DFT results

Task: estimate the r²SCAN result for Ag₂PtMg₃ (P3̄m1).
Answer: mass fraction released as Mg in the first step 3.3 %